Computed values

Q: What does DFT-HSE06 give for Hf on In's site next to Sn on Ga's site in InGaZnO4 [P2/m] (an ordered alloy) (remark: Hf_In–Sn_Ga(+2) can rearrange into a lower defect)?
A: The binding energy (positive if they attract) (Fermi level at the valence band's top) is -0.10 eV, the binding energy (positive if they attract) (Fermi level at mid-gap) is -0.10 eV, the binding energy (positive if they attract) (Fermi level at the conduction band's bottom) is -0.10 eV and the binding energy (positive if they attract) (between neutral defects) is -0.10 eV.

Q: What does DFT-r2SCAN give for LiSrSnN [I4mm]?
A: The nearest neighbours (Li–N) is 1.93 Å, the nearest neighbours (Sn–N) is 2.07 Å and the nearest neighbours (Sr–N) is 2.69 Å.

Q: What does DFT-r2SCAN give for Zr<sub>2</sub>Pt<sub>4</sub>Zn<sub>3</sub> [C2/m]?
A: The field gradient Vzz (Zr) is 6.67 ×10²¹ V/m², the field gradient's asymmetry (Zr) is 0.11, the quadrupole coupling size (Zr) is 28.4 MHz and the highest NQR line (Zr) is 8.50 MHz.

Task: estimate the DFT-r2SCAN result for Zr<sub>2</sub>TiNi<sub>3</sub>PdAs<sub>4</sub> [Pm].
Answer: field gradient Vzz (Ti) -1.56 ×10²¹ V/m², field gradient's asymmetry (Ti) 0.83, quadrupole coupling size (Ti) 9.33 MHz and highest NQR line (Ti) 1.85 MHz

Q: What does r²SCAN+rVV10 give for hexagonal V<sub>2</sub>AlC(0001) deposited on tetragonal AlGaAs<sub>2</sub>(100) [zincblende (110)] (remark: this method failed a lab check: work of separation)?
A: The work of separation is 3.01 J/m².

Q: What does r²SCAN+rVV10 give for a Pt(001)/La<sub>2</sub>SiO<sub>5</sub>(100) (X1 oxyorthosilicate type) stack (remark: this method failed a lab check: a work of adhesion's change between two substrates)?
A: The work of separation is 1.23 J/m², the work of adhesion (at most twice the metal's surface energy) is 1.23 J/m² and the contact angle is 120 degrees.

Q: What does r²SCAN+U give for SrBi<sub>4</sub>Fe<sub>5</sub>O<sub>15</sub> [P1]?
A: The energy above hull is 37 meV/atom, the density is 7.23 g/cm³ and the formation energy with spin-orbit coupling is -1.573 eV/atom.

Task: estimate the r²SCAN+SOC result for TiMn<sub>2</sub>B<sub>4</sub> [Immm].
Answer: magnetic anisotropy constant 0.63 MJ/m³, magnetic anisotropy energy 0.12 meV per magnetic atom, magnetic anisotropy field 1.7 T, magnetic hardness parameter 0.98, bound on the energy product 163 kJ/m³ and spin magnetisation 0.91 T

Q: What does r²SCAN+rVV10 shifted to the HSE06 gap give for Cs2Rb3KCl6 [C2/m]?
A: The onset of direct absorption at 1 per μm is 6.33 eV, the calculated onset above band gap is 0.02 eV, the onset of direct absorption at 10 per μm is 7.04 eV, the direct absorption at 589 nm is 0.00 per μm and the efficiency of an ideal solar cell 0.5 μm thick by direct absorption is 0.0 %.

Q: What does DFT-r2SCAN give for LaCu<sub>2</sub>SnN [Cmcm]?
A: The colour CIELAB (L*) is 73, the colour CIELAB (a*) is -1, the colour CIELAB (b*) is 2 and the colour CIELAB (C*) is 2.

Task: estimate the r²SCAN shifted to the HSE06 gap+SOC result for Ba<sub>4</sub>Bi<sub>2</sub>O [I4mm].
Answer: calculated onset above band gap 0.15 eV, onset of direct absorption at 10 per μm 1.69 eV, direct absorption at 589 nm 24 per μm and efficiency of an ideal solar cell 0.5 μm thick by direct absorption 15.7 %

Task: estimate the DFT-PBEsol result for Sc<sub>3</sub>SiTe<sub>2</sub> [C2/m] (remark: without LO-TO splitting).
Answer: highest zone-center phonon 325 cm⁻¹

Q: What does DFT-r2SCAN give for SrCa<sub>3</sub>Pt [C2]?
A: The resistivity times mean free path along worst axis is 37.6 ×10⁻¹⁶ Ω m².

Task: estimate the DFT-HSE06 result for the Ga<sub>In</sub>–Hf<sub>In</sub> pair in bixbyite indium oxide [Ia-3].
Answer: net spin moment (charge +1) 0 μB

Q: What does DFT-r2SCAN give for strontium disulfide (SrS<sub>2</sub>) [I4/mcm] (T/K = 600)?
A: The median free path (heat carriers) is 10 nm, the median speed (heat carriers) is 3.0 km/s and the median lifetime (heat carriers) is 3.3 ps.

Q: What does DFT-PBEsol give for SiSe2 [I-42d] (+2.4% biaxial strain in the (001) plane)?
A: The lowest optical phonon at the zone centre (negative if imaginary) is 63.74 cm⁻¹, the mean lattice thermal conductivity at 300 K is 4.785 W/(m K), the lattice thermal conductivity across the c axis at 300 K is 4.640 W/(m K), the lattice thermal conductivity along the c axis at 300 K is 5.077 W/(m K) and the mean lattice thermal conductivity at 300 K with a single isotope of each element is 4.978 W/(m K).